Simulation summary

Crystal  Symmetry  Theory  Result
ordered CdSe$_{0.5}$S$_{0.5}$  P$\bar{4}$m2, no. 115  Stillinger-Weber (force field)  unit cell volume (4 atoms) 104.9 Å³
CuGaPt$_{2}$  I4/mmm, no. 139  r2SCAN meta-GGA  unit cell volume 111.4 Å³; number of atoms in the cell 8
FeMg$_{6}$O$_{8}$Zn  Cmmm, no. 65  r2SCAN+U  unit cell volume (32 atoms) 303.7 Å³; volume per atom 9.490 Å³
AgS$_{4}$SnTe  Imma, no. 74  r2SCAN meta-GGA  unit cell volume (Z = 4) 673.1 Å³